Calculated properties

RbTbSe2(0001) with a SrAgP(0001) overlayer by r2SCAN+rVV10 -> work of separation 1.49 J/m², shortest distance across 3.29 Å, interface dipole 2.88 eV
thiospinel CuV2S4 by PBE+D3 -> formation energy -0.81 eV per atom
Y2AuO2 (I4/mmm, tetragonal) by DFT (r2SCAN) (remark: metallic, and in good metals electrons carry most of the heat) -> electronic thermal conductivity by Wiedemann Franz at 300 K 35 W/(m K), bulk over shear modulus 2.58, longitudinal sound speed 4.31 km/s, transverse sound speed 2.18 km/s, mean sound speed 2.44 km/s, Debye temperature 278 K, minimum lattice thermal conductivity 0.71 W/(m K)
Tl2YCuSe3 (P63/mmc, hexagonal) by r2SCAN+rVV10 -> magnetic moment 0.00 μB per atom
Cd2Zn2S3Te (R3m, rhombohedral) by GAM -> computed band gap 0.00 eV
KY2AgS4 (Cmcm, orthorhombic) by DFT (r2SCAN) -> hole mass (along a) 0.39 m_e, hole mass (along c) 1.5 m_e, hole mass (along b) 6.6 m_e
PdPt2Au (R-3m) by DFT (r2SCAN) -> log moment slope with log volume 1.91, hydrostatic bulk modulus 215 GPa
V2MoRu3 (P4/mmm, tetragonal) by DFT (r2SCAN) -> bulk modulus 268 GPa
NaFe4N4 (P1, triclinic) by DFT (r2SCAN) -> largest atomic moment 3.17 μB, magnetisation 0.00 T
La2AsTe (P4/mmm, tetragonal), lattice parameters set to La2AsSe values by DFT (r2SCAN) -> density of states within about 0.2 eV of the Fermi level 0.363 states/eV per atom, mean Fermi velocity 7.190 10⁵ m/s
Pt5In2S6 (P21/c) by DFT (r2SCAN) -> energy above hull 93 meV/atom, cohesive energy 4.43 eV/atom, density 8.64 g/cm³, formation energy with spin-orbit coupling -0.492 eV/atom
Ag2HgAl2 (I4/mmm, tetragonal) by r2SCAN+rVV10 -> spin polarisation of the current, negative for the minority spin 0.00 %, root-mean-square Fermi velocity 11.35 10⁵ m/s, lowest plasma frequency of any direction 6.13 eV, resistivity times mean free path 9.0 10⁻¹⁶ Ω m², resistivity times mean free path, along the best axis 7.5 10⁻¹⁶ Ω m², resistivity times mean free path, along the worst axis 15.4 10⁻¹⁶ Ω m²
LiEuPS4 (I41/acd, tetragonal) by DFT (r2SCAN) -> elastic constant (C11) 50.7 GPa, elastic constant (C12) 16.8 GPa, elastic constant (C13) 18.2 GPa, elastic constant (C33) 50.5 GPa, elastic constant (C44) 15.2 GPa, elastic constant (C66) 14.6 GPa
Ba3MnGe4Sb2 (Cmcm, orthorhombic) by DFT (r2SCAN) -> largest atomic moment 4.19 μB, magnetisation 0.00 T, size of the spin polarisation at Fermi level 0.00 %, lead of parallel spins over the best other order -193 meV per magnetic atom
Sr2ZnGe2Si (P63/mmc, hexagonal) by DFT (r2SCAN) -> states at the Fermi level per eV per atom of its element (Sr 4d) 0.077, states at the Fermi level per eV per atom of its element (Zn 3d) 0.004, states at the Fermi level per eV per atom of its element (Ge 4s) 0.025, states at the Fermi level per eV per atom of its element (Ge 4p) 0.070, states at the Fermi level per eV per atom of its element (Si 3p) 0.093
hexagonal nickel selenide by SOGGA -> elastic Debye temperature 284.8 K
Rb2SrThS4 (P2/m, monoclinic) by r2SCAN+rVV10 -> energy above hull 1 meV/atom, cohesive energy 4.87 eV/atom, density 4.27 g/cm³, formation energy with spin-orbit coupling -2.086 eV/atom
YMn2Ge2 (I4/mmm), neutral Y interstitial, 25-atom cell, from the pure elements by PET-OMat-S (machine-learned potential) -> formation energy 5.07 eV
La5Au2Zn (I4/mcm, tetragonal) by DFT (r2SCAN) -> bulk modulus 40 GPa
Zr4ZnAlN2 (P-6m2, hexagonal) by DFT (r2SCAN) -> shear modulus 93.4 GPa, Young's modulus 231 GPa, Poisson ratio 0.23, density 6.17 g/cm³, hydrostatic bulk modulus 144 GPa, universal anisotropy index 0.08
Hf3GaN (Cmcm), (130) surface, ending in Ga over Hf by DFT (r2SCAN) -> surface energy 1.85 J/m²
cubic PbTiO3(100)/GaAs(100) heterointerface, coincidence cell 2 by r2SCAN+rVV10 with HSE06 band edges -> valence offset (film less substrate) -1.87 eV, conduction offset (film less substrate) -0.465 eV
technetium tetrachloride (TcCl4) (Pbca, orthorhombic) by r2SCAN+rVV10 -> mean on site force constant (Tc) 303 N/m, mean on site force constant (Cl) 105 N/m
Ba5Pd2 (C2/c, monoclinic) by DFT (r2SCAN) -> mean Bader basin volume (Ba) 41.7 Å³, mean Bader basin volume (Pd) 46.2 Å³